DFT results

r2SCAN+rVV10 gives the cesium rubidium thorium phosphide Cs3Rb2ThP3 (C2/m) a density of 4.05 g/cm³, an energy above competing phases of 5 meV/atom and a cohesive energy of 3.00 eV/atom.